{"formula": "TaW2MoS8", "sg": "P1", "xc": "PBE+D3(BJ)", "cell volume V [Å³]": 209.5, "number of atoms in the cell": 12}
{"formula": "TlYbI3", "sg": "Cmcm", "xc": "PBE", "unit cell volume (Z = 4) [Å³]": 828.4}
{"formula": "Ag2AuRbSe2", "sg": "#12", "xc": "HISS+SOC", "unit cell volume [Å³]": 388.3, "number of atoms in the cell": 12, "volume per atom [Å³]": 32.36}
{"formula": "Cd3S2Se4Zn3", "sg": "#8", "xc": "PBEsol", "cell volume V (Z = 2) [Å³]": 578.2}
{"formula": "AlGaNP", "sg": "#8", "xc": "PET-OMAD-S (machine-learned potential)", "unit cell volume [Å³]": 239.3, "number of formula units Z": 4}
{"formula": "Fe2RhSc6", "sg": "#71", "xc": "r2SCAN", "volume of the conventional unit cell [Å³]": 699.8, "number of atoms in the cell": 36, "volume per atom [Å³]": 19.44}
{"formula": "CaIr2P2", "sg": "#154", "xc": "r2SCAN+rVV10", "unit cell volume (15 atoms) [Å³]": 265.2}
{"formula": "Nb2RhV", "sg": "#123", "xc": "PBEsol", "unit cell volume (Z = 1) [Å³]": 61.53}